Simulation summary

cubic molybdic oxide by GGA-PBE → cell volume 55.61 Å³, number of atoms in the cell 4
Ir$_2$Co$_3$ (space group Immm) by PET-OMat-S (machine-learned potential) → cell volume V (Z = 2) 125.1 Å³, volume per atom 12.51 Å³
Ca$_2$Ag$_3$Au$_3$Ga$_4$ (space group Imm2) by PET-MAD-S 1.6 (machine-learned potential) → unit cell volume (24 atoms) 467.1 Å³
Ge$_2$SbTe$_2$ (space group R3m) by r2SCAN+D4 → cell volume V (hexagonal axes, Z = 12) 1713 Å³, volume per atom 28.55 Å³
TiRh$_3$Zn$_2$ (space group Cmmm) by r2SCAN+rVV10 → volume of the unit cell (Z = 4) 324.2 Å³
IrCuS4 (space group P2/m) by r2SCAN+D3(BJ)-ATM+SOC → unit cell volume (6 atoms) 104.8 Å³
Ti$_2$Re$_2$AlC$_3$ (space group P6$_3$/mmc) by r2SCAN meta-GGA → unit cell volume (Z = 2) 181.3 Å³
PdNi$_3$Sn$_4$ (space group Pm) by GGA-PBEsol → volume of the unit cell 135.8 Å³, number of formula units Z 1
Ti$_4$Mn (space group I4/m) by GGA-PBEsol → unit-cell volume 150.6 Å³, number of atoms in the cell 10
K$_4$FeTe$_3$ (space group Pnma) by r2SCAN meta-GGA → unit cell volume (32 atoms) 1301 Å³
pyrophanite (manganese(II) titanate) by r2SCAN meta-GGA (remark: not the ground state) → cell volume V (hexagonal axes, Z = 6) 324.2 Å³
Lu3ScC2Cl4 (space group Pm) by rVV10 (remark: doubtful: it relaxed to a cell whose proportions differ from the given one's by over 8%) → cell volume 199.1 Å³, number of formula units Z 1
LiBiP$_2$S$_6$ (space group P$\bar{1}$) by r2SCAN+rVV10 → cell volume V (20 atoms) 428.6 Å³, volume per atom 21.43 Å³
Ti$_{11}$VO$_{24}$ (space group Pmm2) by GGA-PBE → unit cell volume 465.8 Å³, number of formula units Z 1, volume per atom 12.94 Å³
MgSn$_2$ (space group Fddd) by r2SCAN meta-GGA → cell volume 596.2 Å³, number of formula units Z 8
TaReTe$_4$ (space group Pmmn) by r2SCAN+rVV10 → volume of the unit cell 314.7 Å³, number of atoms in the cell 12, volume per atom 26.22 Å³